Calculated properties

Within r²SCAN+rVV10, Fe2Sr2OS2Cl2 (I4/mmm) (remark: another spin order may be lower) is found to have a net moment per formula unit of 8.00 μB.
Ga4Ir5Mn (P4/mmm) was studied in r²SCAN, where its net moment per formula unit equals 0.00 μB.
Within r²SCAN, Ni12VTi3 (P4/mmm) is found to have a net moment per formula unit of 1.31 μB.
Within r²SCAN, ThLuGe2 (Cmcm) is found to have a net moment per formula unit of 0.00 μB.
Within r²SCAN+U, bismuth nickel manganese oxide (C2/c) is found to have a net moment per formula unit of 5.0 μB.
TiVO3 (R3c) was studied in r²SCAN, where its net moment per formula unit equals 0.00 μB.
Within r²SCAN, Sn3Pd9Na4 (Pm-3m) is found to have a net moment per formula unit of 0.00 μB.
Within r²SCAN+D3(BJ), 1T-Gd2CCl2 (P-3m1) (remark: other calculations of this phase find no net moment) is found to have a net moment per formula unit of 14.0 μB.
Within r²SCAN, AlPdCoSc (F-43m) is found to have a net moment per formula unit of 0.00 μB.
ZrBi2S4 (R-3m) was studied in r²SCAN+rVV10, where its net moment per formula unit equals 0.00 μB.
Cd2SbAs2Cl (C2/c) was studied in r²SCAN+rVV10, where its net moment per formula unit equals 0.00 μB.
Within r²SCAN, Be12BC5 (P-3m1) is found to have a net moment per formula unit of 0.00 μB.
Within r²SCAN, Ga4Cs4TeSe7 (P1) is found to have a net moment per formula unit of 0.00 μB.
Within r²SCAN, ScSe5 (P21/c) is found to have a net moment per formula unit of 0.00 μB.
Within GGA-PBEsol, Al2Co2Ir2FeHf (P-4m2) (remark: another spin order may be lower) is found to have a net moment per formula unit of 5.61 μB.
Within r²SCAN+rVV10, Bi2Te3 (P-3m1) is found to have a net moment per formula unit of 0.00 μB.
NdRuSi3 (I4mm) was studied in PBEsol+SOC (remark: other calculations of this phase find no net moment), where its net moment per formula unit equals 3.19 μB.
Mn2Ho2C3 (C2/m) was studied in r²SCAN (remark: 4f moments left out), where its net moment per formula unit equals 0.00 μB.
Within r²SCAN, SnZn2Ni4Fe (P4/mmm) (remark: not the ground state) is found to have a net moment per formula unit of 4.83 μB.
Ni3ScSi2 (P6/mmm) was studied in GGA-PBE, where its net moment per formula unit equals 0.00 μB.
Within r²SCAN, CaScCF (P2/m) (remark: the magnetic order is undecided) is found to have a net moment per formula unit of 0.07 μB.
Nb4N5 (I4/m) was studied in r²SCAN+rVV10, where its net moment per formula unit equals 0.00 μB.
Within WC, MnGa2 (P4/mmm) (remark: other calculations of this phase find no net moment) is found to have a net moment per formula unit of 1.41 μB.
LiEuTeF (P4/nmm) was studied in r²SCAN (remark: another spin order may be lower), where its net moment per formula unit equals 7.0 μB.
perovskite KZnF3 (Pm-3m) was studied in r²SCAN+rVV10, where its net moment per formula unit equals 0.00 μB.
Within r²SCAN, Ga4Pd2Mn (P42/mmc) is found to have a net moment per formula unit of 0.00 μB.
VAg2KSe4 (I-42m) was studied in GGA-PBE, where its net moment per formula unit equals 0.00 μB.
CaSr3Ba12 (P4/mmm) was studied in r²SCAN, where its net moment per formula unit equals 0.82 μB.
manganese dioxide (Fm-3m) was studied in GGA-PBE (remark: another spin order may be lower), where its net moment per formula unit equals 3.0 μB.
Ir2Os4Hf3Sc3 (Pmm2) was studied in r²SCAN, where its net moment per formula unit equals 0.00 μB.
Within r²SCAN, Al2Ru3Si (Cmmm) is found to have a net moment per formula unit of 0.00 μB.
Within r²SCAN+SOC, Heusler GaMnCo2 (Fm-3m) is found to have a net moment per formula unit of 4.43 μB.